Y-Mg-Au-In compound YMg2Au4In (R-3m, #166) by r2SCAN -> theoretical band gap with SOC 0.00 eV
manganese tantalum oxide (Mn2TaO5) (Cmcm, #63) by r2SCAN+U -> theoretical band gap with SOC 0.00 eV